Compound & Space group & Theory & Remark & E_form [eV atom⁻¹] \\
\hline
ZnSb2 & P4_12_12, No. 92 & HSEsol & - & -0.07 \\
Cu2MgSnTe4 & I-42m, No. 121 & r2SCAN+rVV10 & - & -0.36 \\
cubic perovskite CaNbO3 & - & MACE-MPA-0 (machine-learned potential) & - & -2.80 \\
HfMoS4 & C2/c, No. 15 & LDA & doubtful: it includes the strain energy of another functional's geometry & -1.17 \\